DFT results

r2SCAN run on hexagonal Zr6PtP2 (space group P-62m) finished: energy above hull = 72 meV/atom, cohesive energy = 6.19 eV/atom, states at Fermi level = 0.64 per eV per atom, unenhanced Sommerfeld coefficient = 13.59 mJ/(mol K²), density = 7.64 g/cm³, formation energy with spin-orbit coupling = -1.018 eV/atom
r2SCAN run on monoclinic MnAu2Zn2 (space group C2/m) finished: energy above hull = 22 meV/atom, cohesive energy = 2.84 eV/atom, states at Fermi level = 0.22 per eV per atom, unenhanced Sommerfeld coefficient = 2.65 mJ/(mol K²), density = 12.33 g/cm³, formation energy with spin-orbit coupling = -0.250 eV/atom
r2SCAN run on hexagonal Sc2Ir3Si (space group P63/mmc) finished: energy above hull = 17 meV/atom, cohesive energy = 6.74 eV/atom, states at Fermi level = 0.50 per eV per atom, unenhanced Sommerfeld coefficient = 7.02 mJ/(mol K²), density = 12.13 g/cm³, formation energy with spin-orbit coupling = -1.052 eV/atom
r2SCAN run on LaMg2Ga (space group Cmcm) finished: energy above hull = 48 meV/atom, cohesive energy = 2.92 eV/atom, states at Fermi level = 0.26 per eV per atom, unenhanced Sommerfeld coefficient = 2.48 mJ/(mol K²), density = 4.33 g/cm³
r2SCAN run on monoclinic ZrCo3Si2 (space group C2/m) finished: energy above hull = 27 meV/atom, cohesive energy = 5.46 eV/atom, states at Fermi level = 0.38 per eV per atom, unenhanced Sommerfeld coefficient = 5.40 mJ/(mol K²), density = 7.00 g/cm³
r2SCAN run on tetragonal MgAg2 (space group I4/mmm) finished: energy above hull = 15 meV/atom, cohesive energy = 2.63 eV/atom, states at Fermi level = 0.29 per eV per atom, unenhanced Sommerfeld coefficient = 2.04 mJ/(mol K²), density = 7.52 g/cm³
r2SCAN run on tetragonal Mg4IrIn3 (space group P4/mmm) finished: energy above hull = 46 meV/atom, cohesive energy = 2.86 eV/atom, states at Fermi level = 0.35 per eV per atom, unenhanced Sommerfeld coefficient = 6.64 mJ/(mol K²), density = 6.40 g/cm³, formation energy with spin-orbit coupling = -0.206 eV/atom
r2SCAN run on Mg2CoGe2 (space group C2/m) finished: energy above hull = 68 meV/atom, cohesive energy = 3.37 eV/atom, states at Fermi level = 0.35 per eV per atom, unenhanced Sommerfeld coefficient = 4.10 mJ/(mol K²), density = 5.02 g/cm³
r2SCAN run on Ti3S (space group P42/n) finished: energy above hull = 5 meV/atom, cohesive energy = 5.17 eV/atom, states at Fermi level = 0.71 per eV per atom, unenhanced Sommerfeld coefficient = 6.72 mJ/(mol K²), density = 4.91 g/cm³
r2SCAN run on tetragonal Cr2RuPt9 (space group P4/mmm) finished: energy above hull = 35 meV/atom, cohesive energy = 5.57 eV/atom, states at Fermi level = 1.23 per eV per atom, unenhanced Sommerfeld coefficient = 34.9 mJ/(mol K²), density = 18.16 g/cm³, formation energy with spin-orbit coupling = -0.192 eV/atom
r2SCAN run on Sc3Zn4Ga4 (space group Immm) finished: energy above hull = 54 meV/atom, cohesive energy = 3.14 eV/atom, states at Fermi level = 0.45 per eV per atom, unenhanced Sommerfeld coefficient = 11.7 mJ/(mol K²), density = 6.03 g/cm³
r2SCAN+rVV10 run on orthorhombic NiTiTe2 (space group Pmna) finished: energy above hull = 0.0 meV/atom, cohesive energy = 4.38 eV/atom, states at Fermi level = 0.23 per eV per atom, unenhanced Sommerfeld coefficient = 2.20 mJ/(mol K²), density = 6.62 g/cm³, formation energy with spin-orbit coupling = -0.665 eV/atom